Simulation summary

Sr-Ag compound SrAg<sub>2</sub> (No. 191) by DFT-r2SCAN => L* 85, color coordinate a* -3, b* coordinate in CIELAB colour space 3, CIELAB chroma 4
Mg-Ni compound MgNi (No. 194) by DFT-r2SCAN => L* 81, color coordinate a* 3, b* coordinate in CIELAB colour space 16, CIELAB chroma 16